Calculated properties

| crystal | space group | system | theory | result |
|---|---|---|---|---|
| PbCd2SeTe2 | Cm | uniaxial [010] strain of +1.5%, laterally clamped | r²SCAN | lowest ω_opt(Γ) (< 0 if imaginary) 25.20 cm^-1; relative permittivity εr (electronic contribution, averaged over directions) 7.441; long-wavelength index of refraction (isotropic average) 2.728 |
| Cd2Hg2SSe3 | P3m1 | - | MACE-MPA-0 (machine-learned potential) | lowest ω_opt(Γ) (< 0 if imaginary) 20.99 cm^-1 |
| SrGdZn2Ga2 intermetallic | P-3m1 | - | PET-OMat-S (machine-learned potential) | lowest ω_opt(Γ) (< 0 if imaginary) 75.23 cm^-1 |
| MgScNi intermetallic | I4mm | - | optPBE-vdW | lowest ω_opt(Γ) (< 0 if imaginary) 175.4 cm^-1 |
| LuPd2Sn intermetallic | Fm-3m | strained +1.5% in shear between [001] and [110] | MACE-MPA-0 (machine-learned potential) | lowest ω_opt(Γ) (< 0 if imaginary) 71.80 cm^-1 |
| HfGe2 (hafnium digermanide) | P6222 | - | GGA-PBEsol | lowest ω_opt(Γ) (< 0 if imaginary) 82.29 cm^-1 |
| Ba4Au2AsP | P2/m | - | GGA-PBEsol | lowest ω_opt(Γ) (< 0 if imaginary) 22.83 cm^-1 |
| Mg2ZnTe3 | P63/mcm | - | GGA-PBEsol | lowest ω_opt(Γ) (< 0 if imaginary) 53.56 cm^-1; direction-averaged lattice contribution to the thermal conductivity at 300 K 1.946 W/(m K); κL (⊥ c, 300 K) 1.939 W/(m K); κL along the c axis at 300 K 1.961 W/(m K); average lattice thermal conductivity of the isotopically pure crystal at 300 K 1.976 W/(m K) |
| KSeO2F | P21/m | -0.8% uniaxial strain along [100] | MACE-MPA-0 (machine-learned potential) | lowest ω_opt(Γ) (< 0 if imaginary) 46.19 cm^-1 |
| CoAgInBi intermetallic | Pmn21 | - | PET-OMat-S (machine-learned potential) | lowest ω_opt(Γ) (< 0 if imaginary) 36.95 cm^-1 |
| calcium palladium fluoride (CaPdF6) | Fm-3m | +3% equibiaxial strain in (111) | r²SCAN | lowest ω_opt(Γ) (< 0 if imaginary) -43.33 cm^-1; relative permittivity εr (electronic contribution, averaged over directions) 2.246; long-wavelength index of refraction (isotropic average) 1.498; birefringence n∥ − n⊥ relative to the optic axis -0.014 |
| BaPtPb3 | I4mm | - | optB88-vdW | lowest ω_opt(Γ) (< 0 if imaginary) 29.22 cm^-1 |